DFT results

r2SCAN+U predicts that Zn2FeTa2O8 in C2/c, no. 15 has an elastic modulus c44 of 67.4 GPa, an elastic modulus c55 of 43.8 GPa, an elastic modulus c66 of 30.6 GPa, an elastic modulus c15 of -7.7 GPa, an elastic modulus c25 of -3.5 GPa and an elastic modulus c35 of -9.2 GPa.
r²SCAN predicts that Sr4PtO6 in R-3c, no. 167 has a mean force-constant self-term for Sr of 129 N/m, a mean force-constant self-term for Pt of 610 N/m and a mean force-constant self-term for O of 152 N/m.